- BAl6N6As (space group R3m): DFT (PBEsol) volume 11.2 Å³/atom
- AgCuZn4 (space group C2/m), (100)-plane biaxial strain: -1.5%: r2SCAN+D3(BJ) volume 13.5 Å³/atom